Calculated properties

Task: estimate the r²SCAN result for β-germanium nitride.
Answer: per cent change in a-axis length for a unit-cell volume change of 1 per cent 0.35 and percentage lattice strain Δc/c at 1% volume dilatation 0.30

Q: What does r²SCAN give for Rb<sub>2</sub>LiGaF<sub>6</sub> (R-3m, #166)?
A: The per cent change in a-axis length for a unit-cell volume change of 1 per cent is 0.35 and the percentage lattice strain Δc/c at 1% volume dilatation is 0.31.

Q: What does r²SCAN give for Nb<sub>2</sub>C (diniobium carbide) (P-3m1, #164)?
A: The per cent change in a-axis length for a unit-cell volume change of 1 per cent is 0.33 and the percentage lattice strain Δc/c at 1% volume dilatation is 0.34.

Task: estimate the r²SCAN+rVV10 result for CsPt2Se3 (R-3m).
Answer: per cent change in a-axis length for a unit-cell volume change of 1 per cent 0.14 and percentage lattice strain Δc/c at 1% volume dilatation 0.71

Q: What does r²SCAN give for AgBSe<sub>2</sub> (I-42d, #122)?
A: The per cent change in a-axis length for a unit-cell volume change of 1 per cent is 0.20 and the percentage lattice strain Δc/c at 1% volume dilatation is 0.61.

Task: estimate the r²SCAN result for huntite CaMg<sub>3</sub>(CO<sub>3</sub>)<sub>4</sub>.
Answer: per cent change in a-axis length for a unit-cell volume change of 1 per cent 0.21 and percentage lattice strain Δc/c at 1% volume dilatation 0.57

Q: What does r²SCAN give for brookite titanium dioxide (Pbca, #61)?
A: The per cent change in a-axis length for a unit-cell volume change of 1 per cent is 0.33, the per cent change in b-axis length for a unit-cell volume change of 1 per cent is 0.31 and the percentage lattice strain Δc/c at 1% volume dilatation is 0.36.

Q: What does r²SCAN+rVV10 give for GeSe<sub>2</sub> (germanium diselenide) (Ibam, #72)?
A: The per cent change in a-axis length for a unit-cell volume change of 1 per cent is 0.49, the per cent change in b-axis length for a unit-cell volume change of 1 per cent is 0.42 and the percentage lattice strain Δc/c at 1% volume dilatation is 0.10.

Task: estimate the r²SCAN result for triclinic copper tungstate.
Answer: per cent change in a-axis length for a unit-cell volume change of 1 per cent 0.53, per cent change in b-axis length for a unit-cell volume change of 1 per cent 0.16 and percentage lattice strain Δc/c at 1% volume dilatation 0.46

Q: What does r²SCAN give for Ag<sub>6</sub>VF<sub>12</sub> (R-3, #148)?
A: The per cent change in a-axis length for a unit-cell volume change of 1 per cent is 0.28 and the percentage lattice strain Δc/c at 1% volume dilatation is 0.44.

Task: estimate the r²SCAN result for LaAu (Cmcm).
Answer: per cent change in a-axis length for a unit-cell volume change of 1 per cent 0.42, per cent change in b-axis length for a unit-cell volume change of 1 per cent 0.31 and percentage lattice strain Δc/c at 1% volume dilatation 0.26

Q: What does r²SCAN give for HfGeO4 (I41/a)?
A: The per cent change in a-axis length for a unit-cell volume change of 1 per cent is 0.27 and the percentage lattice strain Δc/c at 1% volume dilatation is 0.47.

Q: What does r²SCAN+rVV10 give for SrSn<sub>2</sub>As<sub>2</sub> (R-3m, #166)?
A: The per cent change in a-axis length for a unit-cell volume change of 1 per cent is 0.24 and the percentage lattice strain Δc/c at 1% volume dilatation is 0.52.

Q: What does r²SCAN+U give for CaMnF<sub>5</sub> (C2/c, #15)?
A: The per cent change in a-axis length for a unit-cell volume change of 1 per cent is 0.28, the per cent change in b-axis length for a unit-cell volume change of 1 per cent is 0.26 and the percentage lattice strain Δc/c at 1% volume dilatation is 0.44.

Q: What does r²SCAN give for Sr<sub>3</sub>YRhO<sub>6</sub> (R-3c, #167)?
A: The per cent change in a-axis length for a unit-cell volume change of 1 per cent is 0.38 and the percentage lattice strain Δc/c at 1% volume dilatation is 0.24.

Task: estimate the r²SCAN result for rhombohedral chromium(III) selenide.
Answer: per cent change in a-axis length for a unit-cell volume change of 1 per cent 0.29 and percentage lattice strain Δc/c at 1% volume dilatation 0.43

Task: estimate the r²SCAN+rVV10 result for NbF<sub>4</sub> (niobium tetrafluoride) (I4/mmm, #139).
Answer: per cent change in a-axis length for a unit-cell volume change of 1 per cent 0.10 and percentage lattice strain Δc/c at 1% volume dilatation 0.81

Task: estimate the r²SCAN+rVV10 result for ZrGeTe<sub>4</sub> (Cmc2<sub>1</sub>, #36).
Answer: per cent change in a-axis length for a unit-cell volume change of 1 per cent 0.15, per cent change in b-axis length for a unit-cell volume change of 1 per cent 0.67 and percentage lattice strain Δc/c at 1% volume dilatation 0.18

Task: estimate the r²SCAN result for Mn<sub>2</sub>As (dimanganese arsenide) (P4/nmm, #129).
Answer: per cent change in a-axis length for a unit-cell volume change of 1 per cent 0.42 and percentage lattice strain Δc/c at 1% volume dilatation 0.15

Task: estimate the r²SCAN result for LaPtSi<sub>2</sub> (Cmcm, #63).
Answer: per cent change in a-axis length for a unit-cell volume change of 1 per cent 0.39, per cent change in b-axis length for a unit-cell volume change of 1 per cent 0.27 and percentage lattice strain Δc/c at 1% volume dilatation 0.35